Computed values

Crystal & Symmetry & Case & Method & Result \\
\hline
LiSmS2 & R-3m & temperature: 300, mass of: Li, mass: 23.0 & Boltzmann equation in r²SCAN, with Li's mass set to 23 & average phonon linewidth-to-frequency ratio at 300 K from the r2SCAN Boltzmann transport equation with the mass of one element modified 19.1 % \\
PdS & P42/mmc & temperature: 300, mass of: S, mass: 43.1 & Boltzmann equation in r²SCAN, with S's mass set to 43.1 & average phonon linewidth-to-frequency ratio at 300 K from the r2SCAN Boltzmann transport equation with the mass of one element modified 0.41 %; relative coherence contribution to the lattice thermal conductivity at 300 K (BTE, r2SCAN, one element's mass changed) 0.19 %; Γ_4ph/Γ_total of heat-carrying phonons at 300 K (r2SCAN, BTE, mass of one element changed) 11.2 %; phonon mean free path at 50% cumulative lattice thermal conductivity at 300 K (BTE, r2SCAN, one element's mass changed) 122.2 nm \\